DFT results

Cu2CdGeTe2Se2 (Fmm2), interstitial H, in the growth that favours it most; r2SCAN+rVV10 with HSE06 band edges; formation energy with the Fermi level at midgap: 1.61 eV